{"formula": "Y₂Co₂O₇", "sg": "R-3", "xc": "r²SCAN+U", "yttrium 4d occupation number per atom": 1.1, "band center ε_4d − E_VBM of occupied Y states [eV]": -3.01, "cobalt 3d occupation number per atom": 6.9, "band center ε_3d − E_VBM of occupied Co states [eV]": -3.32, "oxygen 2p occupation number per atom": 4.9, "band center ε_2p − E_VBM of occupied O states [eV]": -2.49}